DFT results

cubic Ba2MgFeO6 (Fm-3m); r2SCAN+U; d ln M/d ln V 0.37; bulk modulus (K) 125 GPa
LiZr2TaC2O2 (R-3m); r²SCAN; volume 11.4 Å^3/atom
Pb3Sn2SeTe4 (I4/mmm); LDA; lowest optical-branch frequency at the BZ center (negative for an imaginary mode) -32.15 1/cm
tetragonal niobium monophosphide (NbP) (I4_1md), dilute-limit Rh incorporation; r²SCAN (remark: it replaces Nb; with a chemical potential of -2.11 eV for the replaced atom); enthalpy of dissolution of the solute from its elemental form 0.19 eV
monoclinic InAlTe3 (Cc); r2SCAN+rVV10; E above hull 0.0 meV atom⁻¹; cohesive energy (E_coh) 3.25 eV per atom; crystal density 5.13 g cm⁻³; SOC-corrected formation energy -0.467 eV per atom
orthorhombic Tl2CdBr2Cl2 (Ama2); r2SCAN+rVV10; E above hull 49 meV atom⁻¹; cohesive energy (E_coh) 2.79 eV per atom; crystal density 5.74 g cm⁻³; SOC-corrected formation energy -1.076 eV per atom
hexagonal LaHBr2 (P6_3/mmc); r2SCAN+rVV10 shifted to the HSE06 gap; photon energy at which the direct absorption coefficient reaches 1 μm⁻¹ 4.97 eV; theoretical absorption onset relative to the band gap 0.07 eV; photon energy at which the direct absorption coefficient reaches 10 μm⁻¹ 5.17 eV; direct absorption coefficient at 589 nm 0.00 per μm; theoretical maximum power conversion efficiency of a 0.5 μm thick solar cell from direct absorption 0.0 %
trigonal thulium oxysulfide (Tm2O2S) (P-3m1); r²SCAN; magnitude of the S quadrupole coupling constant 3.14 MHz; highest S NQR frequency 1.57 MHz
film of rock-salt thorium monoselenide (100) on hexagonal silicon nitride (10-10); r2SCAN+rVV10 (remark: this method failed a lab check: work of separation); work of separation (WoS) 2.39 J/m^2
tetragonal Cu2MnGaTe4 (I-42m); r2SCAN+rVV10; Fermi-level density of states 0.35 per eV per atom
olivine-type LiScGeO4; r²SCAN; incompressibility 104 GPa
orthorhombic CoInGa2 (Cmcm); r²SCAN; unscreened plasma frequency 4.15 eV; Fermi-surface rms average of vF 5.38 ×10⁵ m/s; ρ0 × λ 16.5 ×10⁻¹⁶ Ω m²; lowest Drude plasma frequency 3.00 eV; maximum plasma frequency 4.79 eV; electrical resistivity times electron mean free path (ρ·λ) for transport along the best axis 13.0 ×10⁻¹⁶ Ω m²